DFT results

Cu2ZnSiTe2S2 (space group C2, #5)
functional: a search for surface states (r2SCAN)
computed intrusion of empty surface bands into the bulk gap: 0.00 eV
computed intrusion of filled surface bands into the bulk gap: 0.00 eV
computed total extent of surface states into the band gap: 0.00 eV